r2SCAN+rVV10 run on non-crystalline Si0.53B0.22Ca0.18Y0.07OxNy (N/(N+O) = 0.3) (remark: a learned potential made the glass) finished: avg. bond length = 1.903 Å, formation energy = -2.433 eV/atom
r2SCAN+rVV10 run on non-crystalline Si0.53Ba0.31B0.16OxNy (N/(N+O) = 0.38) (remark: a learned potential made the glass) finished: avg. bond length = 2.208 Å, formation energy = -2.309 eV/atom